Computed values

With PET-MAD-S 1.6 (machine-learned potential), we obtain for the (001) surface of NaCdAs in Pnma (16.0 Å film) a surface energy of 0.54 J/m2. With DFT-r2SCAN, we obtain for the (010) surface plane of Tb₂Mo₃Si₄ in P2₁/c (outermost layer TbMo, subsurface Si) a surface energy of 2.12 J/m2.